First-principles data

CaHgO2 in R-3m, rhombohedral / r2SCANh / unit cell volume (hexagonal axes): 206.0 Å³ / number of formula units Z: 3